Simulation summary

Formula & Symmetry & Method & Cell volume V (4 atoms) [Å³] & Volume per atom [Å³] \\
\hline
CrFeZnAl & P4mm & GGA-PBE & 53.51 & 13.38 \\